Calculated properties

- Ag₂MgSiSe₄ [#121], valence-band holes: r2SCAN + spin-orbit coupling Seebeck coefficient S at T = 600 K and doping concentration 1e+18 cm⁻³ 708 uV/K, Seebeck coefficient S at T = 600 K and doping concentration 1e+19 cm⁻³ 510 uV/K, Seebeck coefficient S at T = 600 K and doping concentration 1e+20 cm⁻³ 314 uV/K, Seebeck coefficient S at T = 600 K and doping concentration 1e+21 cm⁻³ 135 uV/K
- Si₂BAs [#122], valence-band holes: r2SCAN + spin-orbit coupling (remark: The undoped crystal's own electrons and holes change the coefficient by 10 μV/K or more up to 10¹⁸ per cm³ at 300 K, up to 10¹⁹ at 600 K and up to 10²⁰ at 900 K, and the second set's often at heavier doping and lower temperature too. Those values hang on the gap, and on giving electrons and holes the same relaxation time. r2SCAN usually makes a gap too narrow. HSE06 gives these bands a gap of 0.58 eV) Seebeck coefficient S at T = 600 K and doping concentration 1e+18 cm⁻³ 10 uV/K, Seebeck coefficient S at T = 600 K and doping concentration 1e+19 cm⁻³ 235 uV/K, Seebeck coefficient S at T = 600 K and doping concentration 1e+20 cm⁻³ 208 uV/K, Seebeck coefficient S at T = 600 K and doping concentration 1e+21 cm⁻³ 79 uV/K
- Bi2S3 [C2/m], holes: r2SCAN + spin-orbit coupling (remark: The undoped crystal's own electrons and holes change the coefficient by 10 μV/K or more up to 10¹⁹ per cm³ at 600 K and up to 10²⁰ at 900 K, and the second set's often at heavier doping and lower temperature too. Those values, of which some even have their sign reversed, hang on the gap, and on giving electrons and holes the same relaxation time. r2SCAN usually makes a gap too narrow. HSE06 gives these bands a gap of 0.62 eV) Seebeck coefficient S at T = 600 K and doping concentration 1e+18 cm⁻³ 36 uV/K, Seebeck coefficient S at T = 600 K and doping concentration 1e+19 cm⁻³ 387 uV/K, Seebeck coefficient S at T = 600 K and doping concentration 1e+20 cm⁻³ 220 uV/K, Seebeck coefficient S at T = 600 K and doping concentration 1e+21 cm⁻³ 84 uV/K
- Cu₃Mg₂SbO₆ [#167], CB electrons: r2SCAN + spin-orbit coupling Seebeck coefficient S at T = 600 K and doping concentration 1e+18 cm⁻³ -533 uV/K, Seebeck coefficient S at T = 600 K and doping concentration 1e+19 cm⁻³ -337 uV/K, Seebeck coefficient S at T = 600 K and doping concentration 1e+20 cm⁻³ -156 uV/K, Seebeck coefficient S at T = 600 K and doping concentration 1e+21 cm⁻³ -38 uV/K
- plumboselite (Pb₃O₂(SeO₃)), CB electrons: r2SCAN + spin-orbit coupling Seebeck coefficient S at T = 600 K and doping concentration 1e+18 cm⁻³ -607 uV/K, Seebeck coefficient S at T = 600 K and doping concentration 1e+19 cm⁻³ -412 uV/K, Seebeck coefficient S at T = 600 K and doping concentration 1e+20 cm⁻³ -240 uV/K, Seebeck coefficient S at T = 600 K and doping concentration 1e+21 cm⁻³ -116 uV/K
- In₂Te₃ [#109], valence-band holes: HSE06 + spin-orbit coupling Seebeck coefficient S at T = 600 K and doping concentration 1e+18 cm⁻³ 509 uV/K, Seebeck coefficient S at T = 600 K and doping concentration 1e+19 cm⁻³ 316 uV/K, Seebeck coefficient S at T = 600 K and doping concentration 1e+20 cm⁻³ 160 uV/K, Seebeck coefficient S at T = 600 K and doping concentration 1e+21 cm⁻³ 66 uV/K
- Mg2AuGaSe4 [I-42m], holes: r2SCAN + spin-orbit coupling (remark: The undoped crystal's own electrons and holes change the coefficient by 10 μV/K or more up to 10¹⁸ per cm³ at 900 K, and the second set's often at heavier doping and lower temperature too. Those values hang on the gap, and on giving electrons and holes the same relaxation time. r2SCAN usually makes a gap too narrow. HSE06 gives these bands a gap of 1.85 eV) Seebeck coefficient S at T = 600 K and doping concentration 1e+18 cm⁻³ 802 uV/K, Seebeck coefficient S at T = 600 K and doping concentration 1e+19 cm⁻³ 603 uV/K, Seebeck coefficient S at T = 600 K and doping concentration 1e+20 cm⁻³ 405 uV/K, Seebeck coefficient S at T = 600 K and doping concentration 1e+21 cm⁻³ 208 uV/K
- Ba2Sr2P2O [I4/mmm], electrons: r2SCAN + spin-orbit coupling (remark: The undoped crystal's own electrons and holes change the coefficient by 10 μV/K or more up to 10¹⁸ per cm³ at 900 K, and the second set's often at heavier doping and lower temperature too. Those values hang on the gap, and on giving electrons and holes the same relaxation time. r2SCAN usually makes a gap too narrow. HSE06 gives these bands a gap of 1.19 eV) Seebeck coefficient S at T = 600 K and doping concentration 1e+18 cm⁻³ -451 uV/K, Seebeck coefficient S at T = 600 K and doping concentration 1e+19 cm⁻³ -258 uV/K, Seebeck coefficient S at T = 600 K and doping concentration 1e+20 cm⁻³ -101 uV/K
- Sr₂CaSnSe₄ [#10], valence-band holes: HSE06 + spin-orbit coupling Seebeck coefficient S at T = 600 K and doping concentration 1e+18 cm⁻³ 618 uV/K, Seebeck coefficient S at T = 600 K and doping concentration 1e+19 cm⁻³ 421 uV/K, Seebeck coefficient S at T = 600 K and doping concentration 1e+20 cm⁻³ 242 uV/K, Seebeck coefficient S at T = 600 K and doping concentration 1e+21 cm⁻³ 113 uV/K
- Sc2SeS2 [Immm], holes: r2SCAN + spin-orbit coupling Seebeck coefficient S at T = 600 K and doping concentration 1e+18 cm⁻³ 607 uV/K, Seebeck coefficient S at T = 600 K and doping concentration 1e+19 cm⁻³ 412 uV/K, Seebeck coefficient S at T = 600 K and doping concentration 1e+20 cm⁻³ 238 uV/K, Seebeck coefficient S at T = 600 K and doping concentration 1e+21 cm⁻³ 104 uV/K
- GaVO₄ [#63], CB electrons: r2SCAN + spin-orbit coupling Seebeck coefficient S at T = 600 K and doping concentration 1e+18 cm⁻³ -872 uV/K, Seebeck coefficient S at T = 600 K and doping concentration 1e+19 cm⁻³ -674 uV/K, Seebeck coefficient S at T = 600 K and doping concentration 1e+20 cm⁻³ -476 uV/K, Seebeck coefficient S at T = 600 K and doping concentration 1e+21 cm⁻³ -278 uV/K
- Sr₄PdO₆ [#167], valence-band holes: r2SCAN + spin-orbit coupling Seebeck coefficient S at T = 600 K and doping concentration 1e+18 cm⁻³ 731 uV/K, Seebeck coefficient S at T = 600 K and doping concentration 1e+19 cm⁻³ 533 uV/K, Seebeck coefficient S at T = 600 K and doping concentration 1e+20 cm⁻³ 338 uV/K, Seebeck coefficient S at T = 600 K and doping concentration 1e+21 cm⁻³ 164 uV/K
- LaBiO3 [Pnma], electrons: r2SCAN + spin-orbit coupling Seebeck coefficient S at T = 600 K and doping concentration 1e+18 cm⁻³ -761 uV/K, Seebeck coefficient S at T = 600 K and doping concentration 1e+19 cm⁻³ -562 uV/K, Seebeck coefficient S at T = 600 K and doping concentration 1e+20 cm⁻³ -365 uV/K, Seebeck coefficient S at T = 600 K and doping concentration 1e+21 cm⁻³ -171 uV/K
- RbLaO₂ [#166], valence-band holes: HSE06 + spin-orbit coupling Seebeck coefficient S at T = 600 K and doping concentration 1e+18 cm⁻³ 808 uV/K, Seebeck coefficient S at T = 600 K and doping concentration 1e+19 cm⁻³ 609 uV/K, Seebeck coefficient S at T = 600 K and doping concentration 1e+20 cm⁻³ 412 uV/K, Seebeck coefficient S at T = 600 K and doping concentration 1e+21 cm⁻³ 226 uV/K
- Ba4Nb2WO12 [R3m], holes: HSE06 + spin-orbit coupling (remark: The holes are so heavy that they may hop rather than move in bands, which the calculation assumes) Seebeck coefficient S at T = 600 K and doping concentration 1e+18 cm⁻³ 833 uV/K, Seebeck coefficient S at T = 600 K and doping concentration 1e+19 cm⁻³ 635 uV/K, Seebeck coefficient S at T = 600 K and doping concentration 1e+20 cm⁻³ 436 uV/K, Seebeck coefficient S at T = 600 K and doping concentration 1e+21 cm⁻³ 236 uV/K
- BaSrMgSb2 [Cmc21], holes: r2SCAN + spin-orbit coupling (remark: The undoped crystal's own electrons and holes change the coefficient by 10 μV/K or more up to 10¹⁸ per cm³ at 900 K, and the second set's often at heavier doping and lower temperature too. Those values hang on the gap, and on giving electrons and holes the same relaxation time. r2SCAN usually makes a gap too narrow. HSE06 gives these bands a gap of 0.86 eV) Seebeck coefficient S at T = 600 K and doping concentration 1e+18 cm⁻³ 508 uV/K, Seebeck coefficient S at T = 600 K and doping concentration 1e+19 cm⁻³ 316 uV/K, Seebeck coefficient S at T = 600 K and doping concentration 1e+20 cm⁻³ 158 uV/K, Seebeck coefficient S at T = 600 K and doping concentration 1e+21 cm⁻³ 49 uV/K
- In₆MoO₁₂ [#148], valence-band holes: r2SCAN + spin-orbit coupling (remark: The holes are so heavy that they may hop rather than move in bands, which the calculation assumes) Seebeck coefficient S at T = 600 K and doping concentration 1e+18 cm⁻³ 843 uV/K, Seebeck coefficient S at T = 600 K and doping concentration 1e+19 cm⁻³ 645 uV/K, Seebeck coefficient S at T = 600 K and doping concentration 1e+20 cm⁻³ 447 uV/K, Seebeck coefficient S at T = 600 K and doping concentration 1e+21 cm⁻³ 252 uV/K
- tetragonal Ag₂CdI₄ [#121], CB electrons: r2SCAN + spin-orbit coupling Seebeck coefficient S at T = 600 K and doping concentration 1e+18 cm⁻³ -417 uV/K, Seebeck coefficient S at T = 600 K and doping concentration 1e+19 cm⁻³ -226 uV/K, Seebeck coefficient S at T = 600 K and doping concentration 1e+20 cm⁻³ -80 uV/K
- AlNb3(PO4)6 [R3], electrons: HSE06 + spin-orbit coupling (remark: The electrons are so heavy that they may hop rather than move in bands, which the calculation assumes) Seebeck coefficient S at T = 600 K and doping concentration 1e+18 cm⁻³ -770 uV/K, Seebeck coefficient S at T = 600 K and doping concentration 1e+19 cm⁻³ -571 uV/K, Seebeck coefficient S at T = 600 K and doping concentration 1e+20 cm⁻³ -373 uV/K, Seebeck coefficient S at T = 600 K and doping concentration 1e+21 cm⁻³ -174 uV/K
- BaAu₂F₈ [#82], valence-band holes: HSE06 + spin-orbit coupling (remark: The holes are so heavy that they may hop rather than move in bands, which the calculation assumes) Seebeck coefficient S at T = 600 K and doping concentration 1e+18 cm⁻³ 825 uV/K, Seebeck coefficient S at T = 600 K and doping concentration 1e+19 cm⁻³ 627 uV/K, Seebeck coefficient S at T = 600 K and doping concentration 1e+20 cm⁻³ 428 uV/K, Seebeck coefficient S at T = 600 K and doping concentration 1e+21 cm⁻³ 228 uV/K
- diaspore (AlO(OH)), valence-band holes: HSE06 + spin-orbit coupling Seebeck coefficient S at T = 600 K and doping concentration 1e+18 cm⁻³ 734 uV/K, Seebeck coefficient S at T = 600 K and doping concentration 1e+19 cm⁻³ 536 uV/K, Seebeck coefficient S at T = 600 K and doping concentration 1e+20 cm⁻³ 340 uV/K, Seebeck coefficient S at T = 600 K and doping concentration 1e+21 cm⁻³ 159 uV/K
- Sm2(CN2)3 [C2/m], holes: HSE06 Seebeck coefficient S at T = 600 K and doping concentration 1e+18 cm⁻³ 719 uV/K, Seebeck coefficient S at T = 600 K and doping concentration 1e+19 cm⁻³ 520 uV/K, Seebeck coefficient S at T = 600 K and doping concentration 1e+20 cm⁻³ 324 uV/K, Seebeck coefficient S at T = 600 K and doping concentration 1e+21 cm⁻³ 142 uV/K
- monoclinic Na₃ScF₆, valence-band holes: r2SCAN + spin-orbit coupling (remark: The holes are so heavy that they may hop rather than move in bands, which the calculation assumes) Seebeck coefficient S at T = 600 K and doping concentration 1e+18 cm⁻³ 956 uV/K, Seebeck coefficient S at T = 600 K and doping concentration 1e+19 cm⁻³ 758 uV/K, Seebeck coefficient S at T = 600 K and doping concentration 1e+20 cm⁻³ 559 uV/K, Seebeck coefficient S at T = 600 K and doping concentration 1e+21 cm⁻³ 362 uV/K
- LaYO₃ [#73], valence-band holes: HSE06 + spin-orbit coupling (remark: The holes are so heavy that they may hop rather than move in bands, which the calculation assumes) Seebeck coefficient S at T = 600 K and doping concentration 1e+18 cm⁻³ 801 uV/K, Seebeck coefficient S at T = 600 K and doping concentration 1e+19 cm⁻³ 602 uV/K, Seebeck coefficient S at T = 600 K and doping concentration 1e+20 cm⁻³ 404 uV/K, Seebeck coefficient S at T = 600 K and doping concentration 1e+21 cm⁻³ 209 uV/K
- Rb₃ZnH₅ [#140], CB electrons: HSE06 + spin-orbit coupling Seebeck coefficient S at T = 600 K and doping concentration 1e+18 cm⁻³ -648 uV/K, Seebeck coefficient S at T = 600 K and doping concentration 1e+19 cm⁻³ -451 uV/K, Seebeck coefficient S at T = 600 K and doping concentration 1e+20 cm⁻³ -258 uV/K, Seebeck coefficient S at T = 600 K and doping concentration 1e+21 cm⁻³ -97 uV/K
- SrIr₂B₂ [#70], valence-band holes: r2SCAN + spin-orbit coupling (remark: The undoped crystal's own electrons and holes change the coefficient by 10 μV/K or more up to 10²¹ per cm³ at 300 K, up to 10²¹ at 600 K and up to 10²¹ at 900 K, and the second set's often at heavier doping and lower temperature too. Those values hang on the overlap, and on giving electrons and holes the same relaxation time. r2SCAN can close a real gap. HSE06 gives these bands no gap) Seebeck coefficient S at T = 600 K and doping concentration 1e+18 cm⁻³ 30 uV/K, Seebeck coefficient S at T = 600 K and doping concentration 1e+19 cm⁻³ 30 uV/K, Seebeck coefficient S at T = 600 K and doping concentration 1e+20 cm⁻³ 31 uV/K, Seebeck coefficient S at T = 600 K and doping concentration 1e+21 cm⁻³ 33 uV/K
- Zr₂RuPtSb₂ [#122], valence-band holes: r2SCAN + spin-orbit coupling (remark: The undoped crystal's own electrons and holes change the coefficient by 10 μV/K or more up to 10¹⁸ per cm³ at 900 K, and the second set's often at heavier doping and lower temperature too. Those values hang on the gap, and on giving electrons and holes the same relaxation time. HSE06 gives these bands a gap of 1.59 eV) Seebeck coefficient S at T = 600 K and doping concentration 1e+18 cm⁻³ 720 uV/K, Seebeck coefficient S at T = 600 K and doping concentration 1e+19 cm⁻³ 523 uV/K, Seebeck coefficient S at T = 600 K and doping concentration 1e+20 cm⁻³ 333 uV/K, Seebeck coefficient S at T = 600 K and doping concentration 1e+21 cm⁻³ 173 uV/K
- KNdPdO3 [C2/m], electrons: r2SCAN + spin-orbit coupling (remark: The undoped crystal's own electrons and holes change the coefficient by 10 μV/K or more up to 10¹⁹ per cm³ at 900 K, and the second set's often at heavier doping and lower temperature too. Those values hang on the gap, and on giving electrons and holes the same relaxation time. r2SCAN usually makes a gap too narrow. In the DFT code and without spin-orbit coupling, HSE06 gives these bands a gap of 2.35 eV) Seebeck coefficient S at T = 600 K and doping concentration 1e+18 cm⁻³ -667 uV/K, Seebeck coefficient S at T = 600 K and doping concentration 1e+19 cm⁻³ -478 uV/K, Seebeck coefficient S at T = 600 K and doping concentration 1e+20 cm⁻³ -280 uV/K, Seebeck coefficient S at T = 600 K and doping concentration 1e+21 cm⁻³ -91 uV/K
- matlockite-type SrBrF [#129], CB electrons: HSE06 + spin-orbit coupling Seebeck coefficient S at T = 600 K and doping concentration 1e+18 cm⁻³ -526 uV/K, Seebeck coefficient S at T = 600 K and doping concentration 1e+19 cm⁻³ -331 uV/K, Seebeck coefficient S at T = 600 K and doping concentration 1e+20 cm⁻³ -154 uV/K
- Ta₂PdS₆ [#12], CB electrons: HSE06 + spin-orbit coupling Seebeck coefficient S at T = 600 K and doping concentration 1e+18 cm⁻³ 17 uV/K, Seebeck coefficient S at T = 600 K and doping concentration 1e+19 cm⁻³ -225 uV/K, Seebeck coefficient S at T = 600 K and doping concentration 1e+20 cm⁻³ -261 uV/K, Seebeck coefficient S at T = 600 K and doping concentration 1e+21 cm⁻³ -73 uV/K
- δ-Y2S3 [P21/m], holes: HSE06 + spin-orbit coupling Seebeck coefficient S at T = 600 K and doping concentration 1e+18 cm⁻³ 579 uV/K, Seebeck coefficient S at T = 600 K and doping concentration 1e+19 cm⁻³ 382 uV/K, Seebeck coefficient S at T = 600 K and doping concentration 1e+20 cm⁻³ 194 uV/K, Seebeck coefficient S at T = 600 K and doping concentration 1e+21 cm⁻³ 68 uV/K
- ScGe₂TaO₈ [#119], CB electrons: HSE06 + spin-orbit coupling Seebeck coefficient S at T = 600 K and doping concentration 1e+18 cm⁻³ -725 uV/K, Seebeck coefficient S at T = 600 K and doping concentration 1e+19 cm⁻³ -527 uV/K, Seebeck coefficient S at T = 600 K and doping concentration 1e+20 cm⁻³ -331 uV/K, Seebeck coefficient S at T = 600 K and doping concentration 1e+21 cm⁻³ -150 uV/K